Computed values

| compound | space group | method | remark | result |
|---|---|---|---|---|
| ordered YTe0.8Se0.2 | I4/mmm | r²SCAN+rVV10 | - | bulk modulus B 66 GPa |
| amorphous Ge46As11Se31S12 | - | r²SCAN+rVV10 | a learned potential made the glass | specific heat capacity in the harmonic approximation at 500 K 0.348 J/(g K); specific heat capacity in the harmonic approximation at 600 K 0.351 J/(g K) |